Calculated properties

In2CrTiF8 (#2)
functional: r2SCAN+U+rVV10
elastic constant C$_{24}$: 6.0 GPa
elastic constant C$_{25}$: -0.5 GPa
elastic constant C$_{26}$: 0.4 GPa
elastic constant C$_{34}$: -10.8 GPa
elastic constant C$_{35}$: 2.3 GPa
elastic constant C$_{36}$: 1.2 GPa

ZrCu$_{2}$Al$_{4}$ (P2$_{1}$/m)
functional: r²SCAN
K$_{0}$: 115 GPa

Mg$_{2}$Rh$_{5}$GeB$_{2}$ (P4/mbm), (210)-oriented surface, terminated by Mg over Mg and Rh$_{3}$Ge
functional: r²SCAN
electron work function: 4.20 eV

Ba$_{2}$Sb$_{2}$O$_{2}$Se$_{3}$ (C2/m)
functional: r2SCAN+rVV10
effective mass of electrons: 0.42 m0

K$_{3}$Ag$_{2}$F$_{7}$ (Ccce)
functional: r²SCAN
average K Bader charge: 0.91 e
average Ag Bader charge: 1.20 e
average F Bader charge: -0.73 e

CuAu$_{2}$AgIn (P3m1)
functional: r2SCAN+rVV10
volume: 18.4 Å3/atom

Mg$_{4}$Pd$_{2}$Ga$_{5}$ (P2/m)
functional: r²SCAN
resistivity–mean free path product along the worst axis: 17.5 ×10⁻¹⁶ Ω m²

Pd7ZnSb2 (I4/mmm), 121Sb Mössbauer spectrum
functional: r²SCAN
δ(Sb) relative to InSb: 1.42 mm/s
eQV_zz(Sb): 3.89 mm/s
antimony electric field gradient (V$_{zz}$): -8.88 ×10²¹ V/m²
Sb quadrupolar asymmetry parameter η$_{Q}$: 0.00

Ba$_{2}$FeO$_{4}$ (P2$_{1}$/c), T/K = 300
functional: r2SCAN+U
third-order force as a percentage of the second-order force for classical thermal displacements: 18
% of heat-carrying phonon scattering from 4ph processes: 19
percentage of lattice thermal conductivity from wave-like tunnelling: 30

GeNbTe$_{4}$ (Cmc2$_{1}$)
functional: r2SCAN+rVV10
number of electrons in occupied 4s states per Ge atom: 1.6
germanium 4s band centre (filled states only, Fermi level at zero): -8.71 eV
number of electrons in occupied 4p states per Ge atom: 2.5
number of electrons in occupied 4d states per Nb atom: 4.3
niobium 4d band centre (filled states only, Fermi level at zero): -2.93 eV
number of electrons in occupied 5s states per Te atom: 1.8

YMnIrGe2 (I-4m2)
functional: r²SCAN
formation enthalpy: -0.77 eV per atom

Ti$_{2}$MnCo (Fm$\bar{3}$m)
functional: r²SCAN
formation enthalpy: -0.27 eV per atom

Cu$_{2}$BS$_{3}$ (Cc), (001)-oriented surface, terminated by Cu$_{2}$B over 2 S and, on the other side, terminated by S over 2 S
functional: r²SCAN
mean surface excess energy per unit area: 0.48 J/m²
mean tensile surface stress τ (in-plane average): 0.7 N/m

FeCo$_{2}$Si (Fm$\bar{3}$m)
functional: HSE
net spin moment: 1.50 μB/atom
experiment: saturation moment per atom = 1.5 μB (L2_1, 5 K, bulk, prepared at 1000 C)

Ba$_{2}$PuZrO$_{6}$ (Fm$\bar{3}$m)
functional: r²SCAN
energy above the convex hull: 28 meV atom⁻¹
cohesive energy per atom: 6.45 eV per atom
D$_{calc}$: 7.38 g/cm^3
ΔE$_{f}$ with SOC: -3.459 eV per atom

Mn$_{2}$RuGa$_{3}$ (P4/mmm)
functional: PET-OMat-S (machine-learned potential)
remark: doubtful: it relaxed to a cell whose proportions differ from the given one's by over 8%
volume: 13.8 Å3/atom